Calculated properties

With r2SCAN+rVV10, we obtain for triclinic MnGa2TeSe3 (space group P1, triclinic) a net magnetic moment μ of 0.00 μB per atom.
With BLYP, we obtain for monoclinic CrTi2NbN4 (space group Cm, monoclinic) (120° spiral spin structure) a net magnetic moment μ of 0.00 μB per atom.
Calculations on CsSc2ThTe2 (space group Amm2) with r2SCAN yield a net magnetic moment μ of 0.00 μB per atom.
Calculations on monoclinic KYbSiS4 (space group P2_1, monoclinic) with revTPSS (remark: in its own antiferromagnetic order) yield a net magnetic moment μ of 0.00 μB per atom.